Formula  Space group  Functional  Result
CaYCuSi3  Fmmm  r2SCAN  energy above hull 17 meV/atom; cohesive energy 4.68 eV/atom; states at Fermi level 0.34 per eV per atom; unenhanced Sommerfeld coefficient 4.86 mJ/(mol K²); density 3.96 g/cm³
La6As3Te2Se  C2/m  r2SCAN+rVV10  energy above hull 10 meV/atom; cohesive energy 5.49 eV/atom; states at Fermi level 0.42 per eV per atom; unenhanced Sommerfeld coefficient 11.8 mJ/(mol K²); density 6.29 g/cm³; formation energy with spin-orbit coupling -1.962 eV/atom